compound, space group, method, "unit-cell volume (hexagonal axes, 12 atoms) [Å³]", volume per atom [Å³]
ZnTaN₂, R3m, r2SCAN, 134.4, 11.20